Simulation summary

CrF5V [C2/c] was studied in r2SCAN+U, where its K/μ equals 3.27, its longitudinal wave speed cL equals 5.75 km/s, its transverse acoustic velocity equals 2.68 km/s, its vm equals 3.02 km/s, its Debye temp. equals 381 K and its amorphous limit of the lattice thermal conductivity equals 1.1 W m⁻¹ K⁻¹. Ag2CuGaSe4 [I-4] was studied in DFT-r2SCAN (remark: metallic, and in good metals electrons carry most of the heat), where its K/μ equals 7.01, its longitudinal wave speed cL equals 3.55 km/s, its transverse acoustic velocity equals 1.23 km/s, its vm equals 1.40 km/s, its Debye temp. equals 145 K and its amorphous limit of the lattice thermal conductivity equals 0.40 W m⁻¹ K⁻¹. BiNiO6Rh [P4_2nm] was studied in r2SCAN+U, where its K/μ equals 2.37, its longitudinal wave speed cL equals 6.02 km/s, its transverse acoustic velocity equals 3.13 km/s, its vm equals 3.50 km/s, its Debye temp. equals 462 K and its amorphous limit of the lattice thermal conductivity equals 1.3 W m⁻¹ K⁻¹. Within DFT-r2SCAN, CoGe2Sc2 [C2/m] (remark: metallic, and in good metals electrons carry most of the heat) is found to have a K/μ of 1.62, a longitudinal wave speed cL of 5.93 km/s, a transverse acoustic velocity of 3.45 km/s, a vm of 3.83 km/s, a Debye temp. of 444 K and an amorphous limit of the lattice thermal conductivity of 1.1 W m⁻¹ K⁻¹.